First-principles data

Formula; Symmetry; observed; Theory; Remark; Result
monoclinic C5H4N2O5Sr; P21/c; -; r2SCAN+rVV10; -; "energy above hull 150 meV/atom; cohesive energy 5.33 eV/atom; density 2.61 g/cm³"
monoclinic SrMn6O12; C2/m; -; r2SCAN+U; -; "energy above hull 0.0 meV/atom; density 4.89 g/cm³"
rhombohedral KTlB2Cl8; R-3; -; r2SCAN+rVV10; -; "energy above hull 0.0 meV/atom; cohesive energy 3.61 eV/atom; density 3.03 g/cm³; formation energy with spin-orbit coupling -1.391 eV/atom"
tetragonal BaY2MnS5; I4/mcm; -; r2SCAN; -; "energy above hull 78 meV/atom; cohesive energy 5.25 eV/atom; density 4.33 g/cm³"
orthorhombic UAm3O7; Cmcm; -; r2SCAN+U; One compound that might be among its lowest competing phases, U9AmO20 (structure by analogy, space group P-1, with 30 atoms in its primitive cell), went uncalculated, so the energy above the hull may be too low; energy above hull 3 meV/atom
orthorhombic SrTb2O4; Pnma; -; r2SCAN; 4f levels left out; "energy above hull 0.0 meV/atom; density 7.53 g/cm³"
triclinic Rb2MnGeI6; P1; -; r2SCAN+U+rVV10; -; "energy above hull 40 meV/atom; density 4.16 g/cm³; formation energy with spin-orbit coupling -0.990 eV/atom"
monoclinic Tl2FeCl4; P21; -; r2SCAN+U+rVV10; -; "energy above hull 51 meV/atom; density 5.08 g/cm³; formation energy with spin-orbit coupling -1.105 eV/atom"
TlAc2US6; R3; -; r2SCAN+rVV10; -; "energy above hull 120 meV/atom; cohesive energy 5.28 eV/atom; density 6.01 g/cm³; formation energy with spin-orbit coupling -1.824 eV/atom"
henmilite (Ca2Cu[B(OH)4]2(OH)4); -; density 2.523 g/cm³ (henmilite, X-ray density, X-ray diffraction); r2SCAN+U; -; "energy above hull 7 meV/atom; density 2.53 g/cm³"
Rb3GaF6; P21/c; -; r2SCAN; -; "energy above hull 7 meV/atom; cohesive energy 4.08 eV/atom; density 4.04 g/cm³"
triclinic C12H10Cu3I3N6; P-1; -; r2SCAN+rVV10; -; "energy above hull 238 meV/atom; cohesive energy 4.74 eV/atom; density 3.06 g/cm³; formation energy with spin-orbit coupling 0.009 eV/atom"